Calculated properties

Formula & Symmetry & System & Theory & Remark & Result \\
\hline
SrMg2NiF8 & Cmmm & - & r2SCAN+U shifted to the HSE06 gap & - & index of refraction for a-polarized light (589 nm) 1.44; n$_{b}$(589 nm) 1.44; refractive index for 589 nm light polarised parallel to the c-axis 1.45 \\
Ag$_{2}$Al$_{2}$Te$_{3}$Se & C2 & - & HSE & - & computed min. direct gap 2.07 eV; computed band gap with SOC 1.91 eV; computed spin-orbit-corrected direct band-gap energy 1.91 eV \\
Li4Dy3TmS8 & R-3m & - & r²SCAN & - & V/N 20.2 A^3/atom \\
Y(CN$_{2}$)F & P2$_{1}$/m & F vacancy (VF), chemical potentials set by the host's decomposition products & r2SCAN with HSE06 band edges & - & E$_{f}$(q = +1, E$_{F}$ = E$_{VBM}$) -2.10 eV; E$_{f}$(q = 0, E$_{F}$ = E$_{VBM}$) 1.65 eV; E$_{f}$(q = -1, E$_{F}$ = E$_{VBM}$) 5.66 eV \\
BaYAgSe$_{3}$ & Cmcm & Zr-on-Y substitution (ZrY) & r2SCAN+rVV10 with HSE06 band edges & further charges may be stable & luminescence band width at 300 K for capture of a hole by the defect with charge 0 0.32 eV \\
Al$_{2}$BiSb & I$\bar{4}$2d & - & r2SCAN + spin-orbit coupling & The undoped crystal's own electrons and holes change the coefficient by 10 μV/K or more up to 10¹⁸ per cm³ at 900 K, and the second set's often at heavier doping and lower temperature too. Those values hang on the gap, and on giving electrons and holes the same relaxation time. r2SCAN usually makes a gap too narrow. HSE06 gives these bands a gap of 0.86 eV & ratio of a-axis electrical conductivity to relaxation time at 600 K without doping 0.0028 ×10¹⁸ per Ω m s; ratio of a-axis electrical conductivity to relaxation time at 900 K without doping 0.073 ×10¹⁸ per Ω m s; σ$_{c}$/τ (undoped, 600 K) 0.0027 ×10¹⁸ per Ω m s; σ$_{c}$/τ (undoped, 900 K) 0.068 ×10¹⁸ per Ω m s \\
TiMnPt$_{2}$Ga$_{2}$ & P$\bar{3}$m1 & - & r²SCAN & - & absolute value of eQV_zz/h at the manganese nucleus 21.4 MHz; highest zero-field quadrupole resonance frequency of the Mn nuclei 6.43 MHz; EFG tensor eigenvalue V$_{zz}$ for Ga 8.94 ×10²¹ V/m²; gallium electric field gradient (EFG) asymmetry parameter 0.00; absolute value of eQV_zz/h at the gallium nucleus 36.9 MHz; highest zero-field quadrupole resonance frequency of the Ga nuclei 18.5 MHz \\
Im-3m Nb(100) on R-3 Y6WO12(01-12) & - & - & r2SCAN+rVV10 & this method failed a lab check: work of separation & W$_{sep}$ 1.93 J m-2 \\
CaZnCdSO$_{6}$ & R3 & - & HSE & - & formation enthalpy -1.45 eV per atom \\
Nb$_{4}$CuSi & P4/mcc & - & r²SCAN & - & B$_{0}$ 193 GPa \\
TaCuSi & I4/mmm & - & Meep, on r2SCAN & - & image contrast of the mask's dense lines 95.3 %; mask-induced best-focus difference between two pitches 5.6 nm \\
MgSb$_{3}$ & Cmcm & recoil-free γ-ray resonance absorption by antimony-121 & r2SCAN+rVV10 & - & mean isomer shift δ with respect to InSb -1.81 mm/s \\